Crystal	Symmetry	Case	Method	Result	measured
FeAuSb4	P2/m	-	PBEsol+DMFT	electronic heat capacity coefficient 10.626 mJ/(mol K²)	-
V2MoO6	P-31m	-	PBEsol+DMFT	electronic heat capacity coefficient 83.934 mJ/(mol K²)	-
Y12MgCo6	#204	-	r²SCAN	energy above hull (E_hull) 26 meV/atom; cohesive energy of the solid 4.25 eV per atom; DOS at the Fermi level 1.02 per eV per atom; unrenormalised electronic heat capacity coefficient 45.6 mJ/(mol K²); ρ_calc 5.09 g/cc	-
lanthanum chromate(V) (LaCrO4)	#88	-	PBEsol+DMFT	electronic heat capacity coefficient 35.472 mJ/(mol K²)	-
YHf3N4	Cmmm	-	r2SCAN, harmonic	r2SCAN ratio of the top to the bottom of the first phonon gap (1 if gapless) 1.56; r2SCAN ZPE 58.9 meV/atom; S_vib(298 K, r2SCAN) 175.2 J/(mol K)	-
Sn4SbSeS2	P2/m	-	r2SCAN+rVV10	energy above hull (E_hull) 110 meV/atom; cohesive energy of the solid 3.46 eV per atom; DOS at the Fermi level 0.34 per eV per atom; unrenormalised electronic heat capacity coefficient 6.40 mJ/(mol K²); ρ_calc 5.99 g/cc; formation energy per atom including spin-orbit coupling -0.266 eV per atom	-
Co2Rh3Ir4	C2/m	-	r²SCAN	energy above hull (E_hull) 59 meV/atom; cohesive energy of the solid 6.00 eV per atom; DOS at the Fermi level 1.05 per eV per atom; unrenormalised electronic heat capacity coefficient 22.23 mJ/(mol K²); ρ_calc 16.32 g/cc; formation energy per atom including spin-orbit coupling 0.025 eV per atom	-
AgSn2TeSe3	#166	-	r2SCAN+rVV10	energy above hull (E_hull) 63 meV/atom; cohesive energy of the solid 3.25 eV per atom; DOS at the Fermi level 0.42 per eV per atom; unrenormalised electronic heat capacity coefficient 7.00 mJ/(mol K²); ρ_calc 6.11 g/cc; formation energy per atom including spin-orbit coupling -0.283 eV per atom	-
TiCo4In	#216	-	r²SCAN	energy above hull (E_hull) 61 meV/atom; cohesive energy of the solid 4.45 eV per atom; DOS at the Fermi level 1.35 per eV per atom; unrenormalised electronic heat capacity coefficient 19.14 mJ/(mol K²); ρ_calc 8.36 g/cc	-
Ir2VAl	#225	-	PBEsol+DMFT	electronic heat capacity coefficient 41.40 mJ/(mol K²)	-
Zr3Mn2Zn (110)	#123	4.5 Å slab	PBEsol+DMFT	electronic heat capacity coefficient 55.620 mJ/(mol K²)	-
ScRhIn	Pnma	-	r²SCAN	energy above hull (E_hull) 71 meV/atom; cohesive energy of the solid 4.71 eV per atom; DOS at the Fermi level 0.37 per eV per atom; unrenormalised electronic heat capacity coefficient 2.64 mJ/(mol K²); ρ_calc 7.59 g/cc	-
Y2CoNi3Si4	#115	-	PBEsol+DMFT	electronic heat capacity coefficient 21.24 mJ/(mol K²)	-
Cs4CaMg3F12	#166	-	r²SCAN	S_vib(50 K) 66 J/(mol K); S_vib(100 K) 192 J/(mol K); S_vib(200 K) 416 J/(mol K); S_vib(298 K) 582 J/(mol K); S_vib(600 K) 906 J/(mol K); S_vib(1000 K) 1156 J/(mol K)	-
Pd2Al with Sn on 2 of 8 Al sites	-	-	r²SCAN	relative formation volume -7.72 %; ΔfH -0.767 eV/atom; energy above the convex hull of competing phases 0.0064 eV/atom	-
ZrBi4	#121	-	r2SCAN+rVV10	energy above hull (E_hull) 116 meV/atom; cohesive energy of the solid 3.35 eV per atom; DOS at the Fermi level 0.53 per eV per atom; unrenormalised electronic heat capacity coefficient 6.25 mJ/(mol K²); ρ_calc 10.23 g/cc; formation energy per atom including spin-orbit coupling -0.097 eV per atom	-
CrNiPd4	#12	-	r²SCAN	energy above hull (E_hull) 51 meV/atom; cohesive energy of the solid 4.15 eV per atom; DOS at the Fermi level 0.87 per eV per atom; unrenormalised electronic heat capacity coefficient 12.24 mJ/(mol K²); ρ_calc 10.45 g/cc	-
Sc3IrGa3Sn2	#189	-	r²SCAN	energy above hull (E_hull) 28 meV/atom; cohesive energy of the solid 4.50 eV per atom; DOS at the Fermi level 0.26 per eV per atom; unrenormalised electronic heat capacity coefficient 5.58 mJ/(mol K²); ρ_calc 7.30 g/cc; formation energy per atom including spin-orbit coupling -0.698 eV per atom	-
indium(III) arsenate (InAsO4)	#88	-	PET-OMAD-S (machine-learned potential)	minimum optical phonon frequency ω_min at the Γ point (imaginary modes negative) 116.9 cm^-1; mean linear expansion coefficient α at 300 K 8.925 ppm/K; Grüneisen parameter at 300 K 1.371; heat capacity at 300 K under constant pressure 112.56 J/(mol K); S(298.15 K) 112.26 J/(mol K)	InAsO4 (phase not stated): heat capacity = 119.32 J/(mol K) (298 K)
Sc5Au6Al	#71	-	r²SCAN	energy above hull (E_hull) 49 meV/atom; cohesive energy of the solid 4.49 eV per atom; DOS at the Fermi level 0.52 per eV per atom; unrenormalised electronic heat capacity coefficient 14.9 mJ/(mol K²); ρ_calc 10.59 g/cc; formation energy per atom including spin-orbit coupling -0.837 eV per atom	-
TaMoB	#63	-	r²SCAN	energy above hull (E_hull) 42 meV/atom; cohesive energy of the solid 7.19 eV per atom; DOS at the Fermi level 0.34 per eV per atom; unrenormalised electronic heat capacity coefficient 2.37 mJ/(mol K²); ρ_calc 12.47 g/cc; formation energy per atom including spin-orbit coupling -0.602 eV per atom	-
HfSeS	#156	-	r2SCAN+rVV10	S_vib(50 K) 12.9 J/(mol K); S_vib(100 K) 35.7 J/(mol K); S_vib(200 K) 74.1 J/(mol K); S_vib(298 K) 100.8 J/(mol K); S_vib(600 K) 151.2 J/(mol K); S_vib(1000 K) 189.0 J/(mol K)	-
ScAsS3	#11	-	r2SCAN+rVV10, harmonic	r2SCAN ratio of the top to the bottom of the first phonon gap (1 if gapless) 1; r2SCAN ZPE 39.3 meV/atom; S_vib(298 K, r2SCAN) 141.0 J/(mol K)	-
Ba2TiO4	P21/c	-	r²SCAN	density ρ at T = 300 K 5.09 g/cc; static bulk modulus 69 GPa; bulk modulus B at 0 K 68 GPa; bulk modulus B at 300 K 66 GPa; constant-pressure heat capacity at 300 K 145.6 J/(mol K); gravimetric heat capacity (T = 300 K) 0.377 J/(g K)	density = 5.3 g/cm³ (pycnometric), heat capacity = 145.59 J/(mol K) (298 K)
Ti3NbGa2	#164	-	r²SCAN	energy above hull (E_hull) 0.0 meV/atom; cohesive energy of the solid 4.83 eV per atom; DOS at the Fermi level 0.68 per eV per atom; unrenormalised electronic heat capacity coefficient 9.60 mJ/(mol K²); ρ_calc 6.46 g/cc	-
AuP2	Cmmm	-	r²SCAN	energy above hull (E_hull) 56 meV/atom; cohesive energy of the solid 3.48 eV per atom; DOS at the Fermi level 0.39 per eV per atom; unrenormalised electronic heat capacity coefficient 2.73 mJ/(mol K²); ρ_calc 7.50 g/cc; formation energy per atom including spin-orbit coupling -0.094 eV per atom	-
3R-WSe2	R3m	-	r2SCAN+rVV10	S_vib(50 K) 8.1 J/(mol K); S_vib(100 K) 27.6 J/(mol K); S_vib(200 K) 64.8 J/(mol K); S_vib(298 K) 91.5 J/(mol K); S_vib(600 K) 141.6 J/(mol K); S_vib(1000 K) 179.4 J/(mol K)	WSe2 (P63/mmc): standard entropy = 89.9 J/(mol K) (powder, 298.15 K, heat capacity extrapolated from 60 K to 0 K, uncertain, heat capacity integration)
Ni2Ir	#12	-	r²SCAN	energy above hull (E_hull) 59 meV/atom; cohesive energy of the solid 5.43 eV per atom; DOS at the Fermi level 1.16 per eV per atom; unrenormalised electronic heat capacity coefficient 8.22 mJ/(mol K²); ρ_calc 14.29 g/cc; formation energy per atom including spin-orbit coupling 0.033 eV per atom	-
Ti4ZnSiC2	#187	-	PBEsol+DMFT	electronic heat capacity coefficient 9.048 mJ/(mol K²)	-
La2NiZnC	#123	-	PBEsol+DMFT	electronic heat capacity coefficient 9.015 mJ/(mol K²)	-
WNi3	#221	-	PBEsol+DMFT	electronic heat capacity coefficient 29.892 mJ/(mol K²)	-
V3MnIr4	Cmmm	-	r²SCAN	energy above hull (E_hull) 29 meV/atom; cohesive energy of the solid 6.26 eV per atom; DOS at the Fermi level 0.64 per eV per atom; unrenormalised electronic heat capacity coefficient 12.00 mJ/(mol K²); ρ_calc 14.76 g/cc; formation energy per atom including spin-orbit coupling -0.542 eV per atom	-